{"compound": "Ag3Hg", "space_group": "Pm-3m", "method": "hybrid DFT (HSE06)", "calculated band gap [eV]": 0.00}
{"compound": "Hg2Ge2SeS", "space_group": "Pmm2", "system": "1 + 1 superlattice", "method": "optPBE-vdW", "remark": "doubtful: it relaxed to a cell whose proportions differ from the given one's by over 8%", "calculated band gap [eV]": 0.50}
{"compound": "Sr2Pd4As3Pb", "space_group": "P-4m2", "method": "LAK", "calculated band gap [eV]": 0.00}
{"compound": "Fr2CaTe2", "space_group": "Ibam", "method": "r²SCAN+rVV10", "calculated band gap [eV]": 2.35}
{"compound": "YCrTaO6", "space_group": "P-31c", "method": "r²SCAN+U", "calculated band gap [eV]": 0.54}
{"compound": "MnCr3Se8", "space_group": "R-3m", "method": "r²SCAN+rVV10", "calculated band gap [eV]": 0.00}
{"compound": "CaZnBr2", "space_group": "R-3m", "method": "DSH", "calculated band gap [eV]": 4.02}
{"compound": "DyHfF7", "space_group": "P21", "method": "hybrid DFT (HSE06)", "remark": "4f levels left out", "calculated band gap [eV]": 9.20}
{"compound": "Ti4PtCu", "space_group": "P4/mmm", "method": "DFT (LDA)", "calculated band gap [eV]": 0.00}
{"compound": "Ga4PAsSb2", "space_group": "Pmm2", "system": "uniaxial [010] strain of -0.75%", "method": "vdW-DF3-opt2", "calculated band gap [eV]": 0.00}
{"compound": "CuHg2AlS4", "space_group": "I-42m", "method": "hybrid DFT (HSE06)", "calculated band gap [eV]": 1.48}
{"compound": "LaCuC", "space_group": "C2/m", "method": "hybrid DFT (HSE06)", "calculated band gap [eV]": 0.00}
{"compound": "Ca2MnRh3As4", "space_group": "P-4m2", "method": "hybrid DFT (HSE06)", "calculated band gap [eV]": 0.00}
{"compound": "Ti3TaNi2", "space_group": "Fmm2", "system": "lattice fixed to that of Zr3TaNi2", "method": "hybrid DFT (HSE06)", "calculated band gap [eV]": 0.00}
{"compound": "AgCuZnSiSe4", "space_group": "I-4", "method": "hybrid DFT (HSE06)", "calculated band gap [eV]": 1.89}
{"compound": "BaSrMgTeO6", "space_group": "F-43m", "method": "hybrid DFT (HSE06)", "calculated band gap [eV]": 4.24}